Computed values

formula & method & result \\
\hline
trigonal Pr2O2Se(01-11)/cubic Cu3NbSe4(100) junction & r2SCAN+rVV10 & shortest film–substrate distance 2.25 Å \\
P63/mmc Mg(10-10) on Pnna GeAsSe(001) & r2SCAN+rVV10 & shortest film–substrate distance 2.51 Å; interface dipole -1.02 eV \\
PbFCl-type BaHBr(001)/cubic Si(100) junction, fit 2 & r2SCAN+rVV10 & shortest film–substrate distance 2.67 Å; interface dipole -0.603 eV \\
marcasite-type CuSe2(010)/tetragonal LaCuOSe(100) junction & r2SCAN+rVV10 & shortest film–substrate distance 2.39 Å; interface dipole 1.14 eV \\